Simulation summary

When BaCu2Ge2 (P4/nmm) is calculated with r²SCAN, the ε_1 at 633 nm is -6.1 and the Im(ε) at 633 nm is 9.6.

We ran r2SCAN+U on K11LiMn4O16 (I-42m) and found that its magnitude of C_Q(Mn) is 3.27 MHz and its position of the highest-frequency peak in the manganese NQR spectrum is 0.886 MHz.